At the r2SCAN meta-GGA level, HfScP2 in #141 shows an interband part of Im ε(ω) at a photon energy of 3 eV of 11 and an interband part of Im ε(ω) at a photon energy of 5 eV of 9.9.
According to r2SCAN meta-GGA, ZnBe3Se4 in #215 (at p = 10 GPa) has a lattice constant a of 5.108 Å, a density of 5.087 g/cm3 and an average distance from each atom to its closest neighbor of 2.195 Å.
According to r2SCAN+rVV10, C18H26N4O12Zn in #2 has a second-order elastic constant C45 of 0.3 GPa, a second-order elastic constant C46 of -2.4 GPa and a second-order elastic constant C56 of 0.6 GPa.
According to r2SCAN+rVV10, P2O3 in #14 has a m_e* (19° from [100]) of 1.6 m_0, an electron effective mass at 19° from the normal to the ab plane of 2.3 m_0 and an electron m* (∥ b) of 3.4 m_0.
According to r2SCAN+SOC, Au5Pt in #65 (biaxially strained by -3.6% in the (100) plane) has a mean atomic volume of 17 Å³ per atom.
At the r2SCAN meta-GGA level, RuMoNb2 in #123 shows a formation energy of -0.3 eV per atom.
At the PBEsol+DMFT level, V6NO in R-3 shows a maximum long-time d-shell magnetic moment in the paramagnetic phase of 0.246 Bohr magnetons, a largest instantaneous d-shell magnetic moment of 1.874 Bohr magnetons and a mass enhancement m*/m of 1.359.
At the r2SCAN meta-GGA level, AlKS2 in #122 shows a density of 2.158 g/cm3, an average distance from each atom to its closest neighbor of 2.481 Å, a lattice constant a of 6.849 Å, a c-axis length of 8.543 Å and an average distance from the S site to its 2 nearest neighbors of 2.261 Å.
According to DFT (PBEsol), Zn2CdHgS3Se in Amm2 (+1.5% biaxial strain in the (100) plane) has a mean atomic volume of 23 Å³ per atom.
At the r2SCAN meta-GGA level, PaFeH6 in R-3m shows a main component V_zz of the EFG tensor at Fe of -2.02 ×10²¹ V/m², an EFG asymmetry parameter η at the Fe site of 0.02, a main component V_zz of the EFG tensor at H of 0.93 ×10²¹ V/m², an EFG asymmetry parameter η at the H site of 0.58, a H NQCC (absolute value) of 0.064 MHz and a highest-frequency H NQR line of 0.058 MHz.
At the r2SCAN+rVV10 level, β-ThSi2 shows a lattice constant a of 4.103 Å and a c-axis length of 4.170 Å. When ThSi2 (P6/mmm) is measured, a = 4.136, c = 4.126 Å (AlB2 type, high-temperature phase).
According to DFT (PBEsol), AlNi2Hf2As in #122 (uniaxial ε_[001] = +2%, ε_⊥ = 0) (remark: doubtful) has a conduction-band effective mass of 0.49 m_0.
According to r2SCAN meta-GGA, Ba2IrH5 in I4mm has a formation energy of -0.7 eV per atom.
At the AM05 level, Sn2Ge2SeTe3 in Cm (remark: doubtful: it includes the strain energy of another functional's geometry) shows a formation energy of -0.2 eV per atom.
At the r2SCAN meta-GGA level, ScPdAg2 in F-43m shows a σ_abs/V for a small spherical nanoparticle in water at λ = 400–700 nm of 23 μm²/μm³ and a σ_abs/V for a small spherical nanoparticle in water at λ = 700–1350 nm of 5.2 μm²/μm³.
At the r2SCAN+rVV10 level, a-Si0.64B0.29Al0.07OxNy (N/(N+O) = 0.64) (remark: a learned potential made the glass) shows a P-wave velocity V_P of 8.58 km/s and a shear sound velocity of 4.99 km/s.